{"compound": "LaLiO2", "space_group": "R-3m", "method": "r2SCAN", "volume [Å³ per atom]": 17.9}